tetragonal Ba₂ZnIn [P4/mmm] | WC | volume of the unit cell (Z = 1): 137.7 Å³
monoclinic ordered SnS₀.₄Se₀.₆ [C2/m] | LAK | volume of the unit cell: 583.7 Å³ | number of atoms in the cell: 20
monoclinic MgSbH [P2/m] | DFT-r2SCAN | volume of the unit cell: 107.6 Å³ | number of atoms in the cell: 6
orthorhombic MgZn₈As₂Se₆ [Imm2] | r2SCAN+rVV10 | volume of the unit cell: 751.1 Å³ | number of atoms in the cell: 34 | volume per atom: 22.09 Å³
cubic ThPtBi [F4̄3m] | DFT-PBEsol | volume of the unit cell: 321.4 Å³ | number of formula units Z: 4 | volume per atom: 26.78 Å³
rhombohedral Bi₃AsSe₃ [R3m] | DFT-r2SCAN | volume of the unit cell (hexagonal axes): 624.3 Å³ | number of formula units Z: 3
wadsleyite (Mg2SiO4) [Imma] | DFT-PBEsol | volume of the unit cell (56 atoms): 541.6 Å³ | volume per atom: 9.671 Å³
tetragonal sodium carbide [I4₁/acd] | CHGNet 0.3.0 (machine-learned potential) | volume of the unit cell: 583.5 Å³ | number of formula units Z: 16
orthorhombic NiSbO(PO₄) [P2₁2₁2₁] | r2SCAN+U+rVV10 | volume of the unit cell: 384.0 Å³ | number of atoms in the cell: 32
cubic La₂MgMnO₆ [Fm3̄m] | r2SCAN+U | volume of the unit cell (40 atoms): 460.0 Å³
rhombohedral Sr₂AsI [R3̄m] | DFT-HSE06 | volume of the unit cell (hexagonal axes, Z = 3): 435.7 Å³
V [Im-3m] | DFT-PBE | volume of the unit cell: 27.22 Å³ | number of atoms in the cell: 2
orthorhombic TiSnO₄ [Cmmm] | rigid-ion Morse (force field) | volume of the unit cell: 134.4 Å³ | number of formula units Z: 2 | volume per atom: 11.20 Å³
monoclinic NaAuBaTeSe [P2] | PET-OMat-S (machine-learned potential) | volume of the unit cell (10 atoms): 339.7 Å³
hexagonal lead manganite [P6₃mc] | DFT-r2SCAN | volume of the unit cell (Z = 2): 136.5 Å³
monoclinic Ag₈InSn₂ [C2/m] | HSE03 | volume of the unit cell: 425.8 Å³ | number of atoms in the cell: 22
rhombohedral Ba₃Bi₂ [R3̄c] | r2SCAN+rVV10 | volume of the unit cell (hexagonal axes, 30 atoms): 1597 Å³ | volume per atom: 53.23 Å³
tetragonal TiMoRe₂ [P4/mmm] | DFT-r2SCAN | volume of the unit cell (Z = 1): 60.28 Å³
monoclinic Ba₂SrPbS₄ [P2/m] | vdW-DF-cx | volume of the unit cell (Z = 1): 235.9 Å³
B2 OsAl | DFT-r2SCAN | volume of the unit cell (Z = 1): 26.92 Å³
BaPdIn3 [Cmcm] | DFT-r2SCAN | volume of the unit cell (Z = 4): 541.6 Å³ | volume per atom: 27.08 Å³
rhombohedral In₇PAs₆ [R3m] | DFT-HSE06 | volume of the unit cell (hexagonal axes, 42 atoms): 1179 Å³ | volume per atom: 28.08 Å³
monoclinic MgCdZnSe₃ [Cm] | PET-OMat-S (machine-learned potential) | volume of the unit cell (Z = 2): 321.7 Å³
ScPS2 [C2/c] | DFT-PBEsol | volume of the unit cell: 303.3 Å³ | number of formula units Z: 4 | volume per atom: 18.96 Å³